In1 Mn1 Ni2 in Fm-3m, no. 225 by rev-vdW-DF2 -> net magnetic moment 4.15 μB per formula unit
Si2 Zr3 in P4/mbm, no. 127 by r2SCAN+rVV10 -> net magnetic moment 0.00 μB per formula unit
La3SmAl2 in Fmm2 by DFT (r2SCAN) (remark: 4f moments left out) -> net magnetic moment 0.00 μB per formula unit
K1 La2 O12 Rb1 Ti4 in Amm2, no. 38 by DFT (r2SCAN) -> net magnetic moment 0.00 μB per formula unit
B1 Cr1 Cu2 W3 in Fd-3m, no. 227 by DFT-PBE -> net magnetic moment 0.48 μB per formula unit
Al4 Fe1 Ir6 Mn1 in C2/m, no. 12 by r2SCAN+rVV10 (remark: another spin order may be lower) -> net magnetic moment 9.00 μB per formula unit
Rb2LiNiF6 in Fm-3m by DFT (r2SCAN) -> net magnetic moment 0.00 μB per formula unit
Ca1 Er1 Te2 in R-3m, no. 166 by r2SCAN+rVV10 (remark: 4f moments left out) -> net magnetic moment 0.00 μB per formula unit
F2 Pb1 in P63/mmc, no. 194 by r2SCANh -> net magnetic moment 0.00 μB per formula unit
Co3 Cu1 in R-3m, no. 166 by DFT (r2SCAN) (remark: other calculations of this phase find no net moment) -> net magnetic moment 5.43 μB per formula unit
Pt3B2 in R-3c by DFT (r2SCAN) -> net magnetic moment 0.00 μB per formula unit
S4 V1 W1 in R3m, no. 160 by r2SCAN+D3(BJ) (remark: another spin order may be lower) -> net magnetic moment 0.93 μB per formula unit
B2 Cu5 Zr1 in Immm, no. 71 by DFT (r2SCAN) -> net magnetic moment 0.00 μB per formula unit
O6 Sr3 V1 Zn1 in Cc, no. 9 by PBE+U (remark: another spin order may be lower) -> net magnetic moment 1.00 μB per formula unit
Mn1 Nb2 O9 Sr3 in P321, no. 150 by r2SCAN+U -> net magnetic moment 0.00 μB per formula unit
Co2 Pt1 in Pnma, no. 62 by PBEsol+SOC -> net magnetic moment 3.87 μB per formula unit
La1 O6 Sr3 V1 in C2/c, no. 15 by PBE+U (remark: another spin order may be lower) -> net magnetic moment 2.00 μB per formula unit
YIn3Te4 in Pm-3m by r2SCAN+rVV10 -> net magnetic moment 0.00 μB per formula unit
Bi1 O6 Sr2 V1 in Cmc21, no. 36 by hybrid DFT (HSE06) -> net magnetic moment 0.00 μB per formula unit
C2 Hf1 N4 in C2/m, no. 12 by r2SCAN+D4 -> net magnetic moment 0.00 μB per formula unit
ThC7 in C2/m by r2SCAN+rVV10 -> net magnetic moment 0.00 μB per formula unit
F2 Ni1 O2 Sr2 in I4/mmm, no. 139 by WC (remark: another spin order may be lower) -> net magnetic moment 0.77 μB per formula unit
Au4 K1 La2 in I4/mmm, no. 139 by DFT-PBEsol -> net magnetic moment 0.00 μB per formula unit
La2 O9 Ti3 in Cm, no. 8 by DFT (r2SCAN) -> net magnetic moment 0.00 μB per formula unit